Computed values

monoclinic AgCuFeO$_4$ in #12 | DFT-r2SCAN | Néel temperature T$_N$ 223 K | magnetic ordering temperature in the mean-field approximation 705 K | θ$_{CW}$ -642 K | bandwidth of spin-wave excitations 100 meV | maximum magnon velocity v$_{max}$ 43 km s⁻¹